When tetragonal In2CaTe4 (space group I4/m, #87) is calculated with r2SCAN+rVV10, the normalized first moment of the occupied Te 5p projected density of states about the VBM is -1.62 eV.
We ran r2SCAN+rVV10 on Cs2Li2CeSe4 (space group C2/m) and found that its normalized first moment of the occupied Se 4p projected density of states about the VBM is -1.25 eV.
We ran r2SCAN+U on rhombohedral CeNa2KI6 (space group R3, #146) and found that its normalized first moment of the occupied I 5p projected density of states about the VBM is -1.39 eV.
When triclinic GaC3H7S2 (space group P-1, #2) is calculated with r2SCAN+rVV10, the normalized first moment of the occupied H 1s projected density of states about the VBM is -5.34 eV, the per-atom electron population of the occupied S(3p) states is 4.4 and the normalized first moment of the occupied S 3p projected density of states about the VBM is -2.34 eV.
We ran r2SCAN+rVV10 on rhombohedral Ga2NaCsCl8 (space group R-3, #148) and found that its normalized first moment of the occupied Cl 3p projected density of states about the VBM is -1.08 eV.
We ran r2SCAN+U+rVV10 on monoclinic V3Tl2Br8 (space group C2/m, #12) and found that its normalized first moment of the occupied Br 4p projected density of states about the VBM is -3.14 eV.
When monoclinic ThNa2K2Se4 (space group C2/m, #12) is calculated with r2SCAN+rVV10, the normalized first moment of the occupied Se 4p projected density of states about the VBM is -1.06 eV.
When monoclinic PuCu2Rb2Se4 (space group C2/m, #12) is calculated with r2SCAN+rVV10, the normalized first moment of the occupied Pu 5f projected density of states about the VBM is -1.45 eV, the per-atom electron population of the occupied Se(4p) states is 4.8 and the normalized first moment of the occupied Se 4p projected density of states about the VBM is -2.81 eV.
We ran r2SCAN+rVV10 on rhombohedral Ga2TlCsCl8 (space group R-3, #148) and found that its normalized first moment of the occupied Ga 4s projected density of states about the VBM is -7.77 eV, its per-atom electron population of the occupied Ga(4p) states is 1.5, its per-atom electron population of the occupied Cl(3p) states is 5.4 and its normalized first moment of the occupied Cl 3p projected density of states about the VBM is -1.55 eV.
We ran r2SCAN+U on trigonal SnNpKBr6 (space group P-31c, #163) and found that its normalized first moment of the occupied Sn 5s projected density of states about the VBM is -5.10 eV, its per-atom electron population of the occupied Sn(5p) states is 1.4, its per-atom electron population of the occupied Br(4p) states is 5.4 and its normalized first moment of the occupied Br 4p projected density of states about the VBM is -2.46 eV.
When monoclinic Ga3KI8 (space group C2/m, #12) is calculated with r2SCAN+rVV10, the normalized first moment of the occupied I 5p projected density of states about the VBM is -1.84 eV.
When rhombohedral In7Te10 (space group R32, #155) is calculated with r2SCAN+rVV10, the normalized first moment of the occupied Te 5p projected density of states about the VBM is -2.24 eV.